## BaTiNb2O8 (P-3m1)
HSE results
unit cell volume (Z = 1): 203.6 Å³

## Ca2BiNbO6 (Pmm2)
rVV10 results
cell volume: 168.3 Å³
number of formula units Z: 1

## Pt2SSe2Te (Cm)
PET-MAD-S 1.6 (machine-learned potential) results
cell volume V (12 atoms): 271.7 Å³

## rock-salt MgSe (Fm-3m)
r²SCAN results
unit cell volume: 163.1 Å³
number of atoms in the cell: 8

## NpOs2 (Fd-3m)
GGA-PBE results
unit cell volume: 427.9 Å³
number of atoms in the cell: 24

## Ag2Ga3 (P-3m1)
GGA-PBEsol results
conventional cell volume (Z = 1): 91.56 Å³

## CdZn5S4Se2 (P3m1)
DFT-LDA results
unit cell volume (12 atoms): 247.0 Å³

## NiFe (Cm)
MEAM (force field) results
unit-cell volume: 184.3 Å³
number of formula units Z: 8
volume per atom: 11.52 Å³

## L13 Pt3Cu
r²SCAN results
unit cell volume: 115.8 Å³
number of formula units Z: 2

## Ta2O5 (Cmmm)
SevenNet-0 (machine-learned potential) results
volume of the unit cell: 198.0 Å³
number of formula units Z: 2

## AgMo2O7 (P-1)
r2SCAN+U results
conventional cell volume (20 atoms): 308.8 Å³

## Tl2MoO4 (thallium molybdate) (P-3m1)
GGA-PBE results
cell volume (Z = 2): 298.5 Å³

## HgSnAs2 (Pmm2)
SevenNet-0 (machine-learned potential) results
volume of the unit cell (Z = 1): 120.3 Å³

## MgGeN2 (I-42d)
r2SCAN+rVV10 results
volume of the conventional unit cell (Z = 4): 186.6 Å³
volume per atom: 11.66 Å³

## rhombohedral BiAlO3 (R3c)
GGA-PBEsol results
volume of the conventional unit cell (hexagonal axes, 30 atoms): 330.0 Å³

## InCl (indium(I) chloride) (P63mc)
r²SCAN results
unit cell volume: 145.2 Å³
number of formula units Z: 2

## YBi2O4Cl (P4/mmm)
r2SCAN+rVV10 results
cell volume: 131.4 Å³
number of atoms in the cell: 8

## CdHg3Se2Te2 (Cmm2)
GGA-PBEsol results
cell volume: 505.7 Å³
number of formula units Z: 2

## simple cubic bismuth
PET-OMat-S (machine-learned potential) results
unit cell volume: 35.29 Å³
number of atoms in the cell: 1
volume per atom: 35.29 Å³

## AgZr2 (Cmmm)
EAM (force field) results
unit cell volume (Z = 4): 256.8 Å³

## Mg2CdI6 (C2/m)
HSE06+D3 results
volume of the unit cell (18 atoms): 650.7 Å³
volume per atom: 36.15 Å³

## Sn2CdO2I2 (C2/m)
r2SCAN+rVV10 results
conventional cell volume: 348.0 Å³
number of atoms in the cell: 14

## TaAu3 (I4/mmm)
N12 results
volume of the conventional unit cell: 136.8 Å³
number of atoms in the cell: 8

## RbLiS (P4/nmm)
GGA-PBEsol results
conventional cell volume (Z = 2): 138.2 Å³